{"formula": "cubic NbMn4Ir", "sg": "F-43m, #216", "xc": "DFT (r2SCAN)", "plasma frequency [eV]": 2.00, "rms Fermi velocity ⟨v_F²⟩^(1/2) [×10⁵ m/s]": 2.02, "product of resistivity and mean free path [×10⁻¹⁶ Ω m²]": 26.6}
{"formula": "cubic Ca3Sn", "sg": "Pm-3m, #221", "xc": "DFT (r2SCAN)", "formation energy per atom [eV/atom]": -0.5}
{"formula": "monoclinic Li4PdNp3S8", "sg": "C2/m, #12", "xc": "DFT (r2SCAN)", "formation energy per atom [eV/atom]": -1.6}
{"formula": "Rb4MnS4", "sg": "P42/nmc", "xc": "r2SCAN+rVV10", "magnitude of C_Q(Mn) [MHz]": 50.1, "highest Mn NQR frequency [MHz]": 13.8, "V_zz(S) [×10²¹ V/m²]": 10.7, "asymmetry parameter of the electric field gradient at S": 0.49, "magnitude of C_Q(S) [MHz]": 18.0, "highest S NQR frequency [MHz]": 9.38}
{"formula": "monoclinic Sc2GeO5", "sg": "C2/c, #15", "case": "(1 0 -1)-oriented surface, slab: large", "xc": "the study of adsorption in HSE06+D4 (starting from r2SCAN's structures)", "energy of adsorption of OH from the D4-corrected HSE06 hybrid functional [eV]": 1.87}
{"formula": "cubic CoAg7", "sg": "Fm-3m, #225", "xc": "MS1", "remark": "not the ground state", "formation energy per atom [eV/atom]": 0.2}
{"formula": "zincblende AlAs", "case": "carbon–vacancy defect pair (CAs–VAl)", "xc": "hybrid DFT (HSE06)", "remark": "C_As–v_Al can rearrange into a lower defect", "(-2/-1) CTL above the VBM [eV]": 0.97, "(-2/-1) CTL below the CBM [eV]": 1.12, "(-3/-2) CTL above the VBM [eV]": 1.31, "(-3/-2) CTL below the CBM [eV]": 0.78}
{"formula": "monoclinic CsCuCdSe2", "sg": "C2/m, #12", "case": "neutral cadmium vacancy defect (VCd), 30-atom cell, chemical potentials of the pure elements", "xc": "optPBE-vdW", "remark": "doubtful: it includes the strain energy of another functional's geometry", "formation energy E_f [eV]": 1.8}
{"formula": "Ir3Sn2Ge2", "sg": "C2/m", "xc": "DFT (r2SCAN)", "volume-normalized absorption cross section of a small nanosphere in water (400–700 nm) [μm²/μm³]": 16, "volume-normalized absorption cross section of a small nanosphere in water (700–1350 nm) [μm²/μm³]": 6.2}
{"formula": "tetragonal CaRh4Sb2", "sg": "P42/mnm, #136", "xc": "DFT (r2SCAN)", "energy width ΔE of the hyperbolic window [eV]": 0.00, "average interband ε₂ between 800 and 2500 nm": 33}
{"formula": "tetragonal Au2AgSb", "sg": "P4/mmm, #123", "xc": "DFT-PBEsol", "atomic volume [Å³ per atom]": 19}
{"formula": "tetragonal NiPd2Al3", "sg": "P4/mmm, #123", "xc": "DFT (r2SCAN)", "N(E_F) [per eV per atom]": 0.33}